[N12] SnFe₂Sr₃O₉ [P3̄], neutral Sr vacancy (site 2 of 2), 45-atom simulation cell: DOS near E_F (about ±0.4 eV) = 0.349 states/eV per atom, near-E_F spin polarization = -32.25 %, net spin magnetisation per cell = 19.7 μ_B, largest atomic spin magnetic moment = 2.889 μ_B
[SOGGA] In₂Pd₄YCa [P6̄m2], substitutional W impurity at the Ca site, 1/4 substitution: DOS near E_F (about ±0.4 eV) = 0.560 states/eV per atom
[r2SCAN+SOC] B2 PdCu [Pm-3m], Cd substituting for Cu, 1 in 16 (remark: doubtful): DOS near E_F (about ±0.4 eV) = 0.725 states/eV per atom
[GAM] Al₃Ta₅ [Cmmm], substitutional In impurity at the Al site (next to 4 Al and 8 Ta), 1/12 substitution: DOS near E_F (about ±0.4 eV) = 0.578 states/eV per atom
[PBEsol] Rh₂FeS₄ [P1̄]: DOS near E_F (about ±0.4 eV) = 0.545 states/eV per atom, largest atomic spin magnetic moment = 1.033 μ_B
[LAK] GaAlFeTa₆ [P6̄]: DOS near E_F (about ±0.4 eV) = 0.542 states/eV per atom
[PBEsol] hcp Ta [P63/mmc]: DOS near E_F (about ±0.4 eV) = 1.283 states/eV per atom
[r2SCAN] Sn₃Cu₅Ni₄ [P3m1]: DOS near E_F (about ±0.4 eV) = 0.445 states/eV per atom
[LDA] MnLaGe [P4/nmm], substitutional Sn impurity at the Ge site, 1/8 substitution: DOS near E_F (about ±0.4 eV) = 0.965 states/eV per atom, near-E_F spin polarization = -25.55 %, net spin magnetisation per cell = 29.49 μ_B, largest atomic spin magnetic moment = 3.945 μ_B